According to PET-OMAD-S (machine-learned potential), NaLiZrSe3 in C2/m has a volume of the unit cell (24 atoms) of 524.0 Å³.

According to PET-OMat-S (machine-learned potential), GeHf5N8 in I-4, No. 82 has a volume of the unit cell (Z = 2) of 370.4 Å³.

According to r²SCAN, Pt6MnTi5 in Immm, No. 71 has a volume of the unit cell of 366.0 Å³ and a number of atoms in the cell of 24.

According to r²SCAN, Ti2ZrO2 in Cmmm, No. 65 has a volume of the unit cell of 122.4 Å³ and a number of atoms in the cell of 10.

At the r²SCAN+rVV10 level, La2Ba3Sb2Se3 in R3m, No. 160 shows a volume of the unit cell (hexagonal axes) of 1072 Å³, a number of atoms in the cell of 30 and a volume per atom of 35.72 Å³.

At the GAM level, lithium orthoarsenate in I-42m, No. 121 shows a volume of the unit cell (Z = 2) of 175.7 Å³ and a volume per atom of 10.98 Å³.

At the r²SCAN level, Cd4Ba2Si3GeO14 in Pm, No. 6 shows a volume of the unit cell of 387.0 Å³ and a number of formula units Z of 1.

At the HISS level, Hf3SiO in Cmcm, No. 63 shows a volume of the unit cell of 315.4 Å³, a number of formula units Z of 4 and a volume per atom of 15.77 Å³.

At the r²SCAN+D3(BJ) level, Al7Zn2 in P-31m, No. 162 shows a volume of the unit cell of 138.6 Å³ and a number of formula units Z of 1.

According to r²SCAN+rVV10, barium metaniobate in C2/m, No. 12 has a volume of the unit cell of 260.1 Å³ and a number of atoms in the cell of 18.

At the revTPSS level, AlNb2C MAX phase in P6_3/mmc, No. 194 shows a volume of the unit cell of 115.4 Å³, a number of formula units Z of 2 and a volume per atom of 14.42 Å³.

At the r²SCAN level, KCO2N5 in P21/c shows a volume of the unit cell of 505.4 Å³ and a number of formula units Z of 4.